Simulation summary

At the HSE06+SOC level, the interface of Al0.5625In0.4375P with GaP0.0625As0.9375 grown on GaAs(001) shows a hole barrier from Al0.5625In0.4375P into GaP0.0625As0.9375 of -0.786 eV, a calculated bandgap of Al0.5625In0.4375P of 2.177 eV and a calculated bandgap of GaP0.0625As0.9375 of 1.354 eV.
According to a dielectric-dependent hybrid+SOC, the interface of LaSc0.75Al0.25O3 with YLuO3 grown on LaSc0.75Al0.25O3(001) has a hole barrier from LaSc0.75Al0.25O3 into YLuO3 of -0.282 eV, a calculated bandgap of LaSc0.75Al0.25O3 of 6.285 eV and a calculated bandgap of YLuO3 of 6.343 eV.
According to HSE06+SOC, the interface of AlSb0.75As0.25 with Hg0.4375Cd0.5625S0.6875Te0.3125 grown on InAs(110) has a hole barrier from AlSb0.75As0.25 into Hg0.4375Cd0.5625S0.6875Te0.3125 of 0.535 eV, a calculated bandgap of AlSb0.75As0.25 of 1.47 eV and a calculated bandgap of Hg0.4375Cd0.5625S0.6875Te0.3125 of 0.657 eV.
At the a dielectric-dependent hybrid+SOC level, the interface of Ca0.5Sr0.5TiO3 with NaTaO3 grown on Ca0.5Sr0.5TiO3(001) shows a hole barrier from Ca0.5Sr0.5TiO3 into NaTaO3 of 0.612 eV, a calculated bandgap of Ca0.5Sr0.5TiO3 of 3.646 eV and a calculated bandgap of NaTaO3 of 4.487 eV.
According to HSE06+SOC, the interface of InAs with ZnTe grown on ZnTe(110) has a hole barrier from InAs into ZnTe of 0.122 eV, a calculated bandgap of InAs of 0.298 eV and a calculated bandgap of ZnTe of 1.99 eV.
According to HSE06+SOC, the interface of Ge with Ga0.3125Al0.6875As grown on GaAs(110) has a hole barrier from Ge into Ga0.3125Al0.6875As of 1.04 eV, a calculated bandgap of Ge of 0.711 eV and a calculated bandgap of Ga0.3125Al0.6875As of 1.95 eV.
At the HSE06+SOC level, the interface of Ge with In0.125Al0.875P0.625Sb0.375 grown on Ge(110) shows a hole barrier from Ge into In0.125Al0.875P0.625Sb0.375 of 0.639 eV, a calculated bandgap of Ge of 0.716 eV and a calculated bandgap of In0.125Al0.875P0.625Sb0.375 of 1.183 eV.
At the HSE06+SOC level, the interface of AlN with In0.0625Al0.3125Ga0.625N grown on AlN(0001) (remark: this method failed a lab check: barrier for holes) shows a hole barrier from AlN into In0.0625Al0.3125Ga0.625N of -0.792 eV.